Simulation summary

Crystal  Space group  Method  Result
Cs2Ag2MnCl6  C2/m  r2SCAN+U+rVV10  hole effective mass along the b axis 2.1 m_e; effective mass of holes at 8° to the a-axis 3.8 m_e; effective mass of holes at 8° to the ab-plane normal 41 m_e
In2GaNpBr6  R3  r2SCAN+rVV10  hole effective mass in the ab plane 24 m_e